DFT results

| Compound | Space group | System | Method | Result |
|---|---|---|---|---|
| In0.9375Ga0.0625As0.375P0.625/In0.6875Al0.125Ga0.1875As interface, pseudomorphic on InP(001) | - | - | HSE06 + SOC | CBO (In0.6875Al0.125Ga0.1875As relative to In0.9375Ga0.0625As0.375P0.625) -0.074 eV; VBO (In0.9375Ga0.0625As0.375P0.625 relative to In0.6875Al0.125Ga0.1875As) -0.190 eV; theoretical band gap E_g of In0.9375Ga0.0625As0.375P0.625 0.971 eV; theoretical band gap E_g of In0.6875Al0.125Ga0.1875As 0.708 eV |
| Ruddlesden-Popper Ba4Zr3S10 | #139 | -1.5% uniaxial strain along [110] | HSE06 | mean lateral strain ε_lat 0.448 % |
| Ba2SrHf3O9 | P-3m1 | - | PBEsol | lowest optical phonon frequency at Γ (imaginary shown as negative) -92.45 cm-1; relative permittivity ε_r (electronic contribution, averaged over directions) 4.668; long-wavelength refractive index n_∞ averaged over polarisation directions 2.160; refractive index difference n_e − n_o -0.001 |
| AcBrClF | #160 | - | r²SCAN+rVV10 | exfoliation energy 11.3 meV/Å²; exfoliation energy 46 meV atom⁻¹; vacuum level difference between the two sides of the monolayer 0.23 eV; vertical distance between the top and bottom atoms of a layer 3.79 Å |
| Ba2OsH6 | Fm-3m | holes | r²SCAN + SOC | Seebeck coefficient at 600 K and a carrier concentration of 1e+18 cm⁻³ 741 μV/K; Seebeck coefficient at 600 K and a carrier concentration of 1e+19 cm⁻³ 543 μV/K; Seebeck coefficient at 600 K and a carrier concentration of 1e+20 cm⁻³ 345 μV/K; Seebeck coefficient at 600 K and a carrier concentration of 1e+21 cm⁻³ 154 μV/K |
| Cu5Si (pentacopper silicide) | #189 | -1% uniaxial strain along [11-20] | PBEsol | lowest optical phonon frequency at Γ (imaginary shown as negative) 120.3 cm-1 |
| molybdenum aluminum antimonide MoAlSb | #107 | - | r2SCAN | ħω_p 1.23 eV; square root of the mean-square Fermi velocity 3.16 ×10⁵ m/s; product of electrical resistivity ρ and carrier mean free path λ 107 ×10⁻¹⁶ Ω m²; lowest free-carrier plasma energy 1.18 eV; maximum Drude plasma frequency 1.34 eV; resistivity–mean free path product along the best axis 90.1 ×10⁻¹⁶ Ω m² |
| C4H9CaCl2N3O11 | P-1 | - | r²SCAN+rVV10 | V_zz at the Ca nucleus 1.57 ×10²¹ V/m²; η of the EFG at Ca 0.16; absolute value of the nuclear quadrupole coupling constant of calcium 1.55 MHz; highest Ca NQR frequency 0.332 MHz |